According to PBEsol+DMFT, CrLi2NaO4 (I-42m, #121) (pressurized to 2.5 GPa) has a largest paramagnetic-state d-shell local moment at long times of 0.999 μ_B, a largest instantaneous d-shell magnetic moment of 1.804 μ_B and a mass enhancement factor of 2.187. According to r²SCAN+U+rVV10, MnSn2(BO3)2 (C2/m) (at 600 K) has a frequency at which the normalised accumulated lattice thermal conductivity for 100 nm crystallites reaches 50% of 47 1/cm and a frequency at which the normalised accumulated lattice thermal conductivity for 100 nm crystallites reaches 90% of 194 1/cm.